First-principles data

compound	space group	theory	remark	ΔE_mix vs. Fm3̄m TiC and Fm3̄m TiN [meV/atom]
CN₃Ti₄	Pm3̄m, no. 221	r2SCAN	doubtful: it includes the strain energy of another functional's geometry	-24.32